Computed values

With HSE06+D3, we obtain for HfAsI (Pmmn) a formation energy of -0.94 eV atom⁻¹.
With DFT-PBEsol, we obtain for Mg6Bi3As (Cm) a formation energy of -0.31 eV atom⁻¹.
With DFT-r2SCAN, we obtain for SrGaAl (P63/mmc) a formation energy of -0.46 eV atom⁻¹.
Calculations on KFe2F6 (C2/m) with r2SCAN+rVV10 yield a formation energy of -2.69 eV atom⁻¹.
With DFT (LDA), we obtain for LiRuIn2 (Fm-3m) a formation energy of -0.20 eV atom⁻¹.
Calculations on Hf2VB6 (R-3m) with PET-OMAD-S (machine-learned potential) yield a formation energy of -0.91 eV atom⁻¹.
With DFT-PBE, we obtain for NaLiYbIn4 (P-6m2) a formation energy of -0.24 eV atom⁻¹.
With DFT-r2SCAN, we obtain for B2S3 (boron trisulfide) (Cm) a formation energy of -0.50 eV atom⁻¹. Experiment gives B2S3 (phase not stated) a formation enthalpy of -56.6 kcal/mol (298 K).
Calculations on TlSe-type In0.5Ga0.5Te with DFT-r2SCAN yield a formation energy of -0.36 eV atom⁻¹.
With r2SCAN+rVV10, we obtain for PtIn6Ga2O8 (Fm-3m) a formation energy of -1.71 eV atom⁻¹.
With r2SCAN+rVV10, we obtain for Cs3SnF5 (Cmc21) a formation energy of -2.82 eV atom⁻¹.
With DFT-r2SCAN, we obtain for Ti4CoNi (P4/mmm) a formation energy of -0.27 eV atom⁻¹.